Simulation summary

Formula & Space group & Functional & C11 [GPa] & C12 [GPa] & C13 [GPa] & C33 [GPa] & C44 [GPa] \\
\hline
Zn2GaAl3 & P63/mmc & r2SCAN & 126 & 57.1 & 71.8 & 111 & 43.0 \\